Simulation summary

r2SCAN+rVV10 with HSE06 band edges predicts that monolayer PtTe2 on AuIn2(111) (remark: this method failed a lab check: a barrier's change between two contacts, against spectra) has a Schottky barrier to the conduction band of 0.673 eV and a Schottky barrier to the valence band of -0.022 eV.
r2SCAN with HSE06 band edges gives PtAl2 on ZnTe(001) (remark: this method failed its lab check) a Schottky barrier to the conduction band of 1.27 eV and a Schottky barrier to the valence band of 0.69 eV.
r2SCAN+rVV10 with HSE06 band edges gives the bcc K(100)/cubic Ge(100) contact, lattice match 3 (remark: this method failed a lab check: a barrier's change between two metals on one substrate) a Schottky barrier to the conduction band of 0.841 eV and a Schottky barrier to the valence band of -0.170 eV.
r2SCAN+rVV10 with HSE06 band edges gives Fm-3m Au(111) on R3m GeTe(11-20) (remark: this method failed a lab check: a barrier's change between two metals on one substrate) a Schottky barrier to the conduction band of 0.68 eV.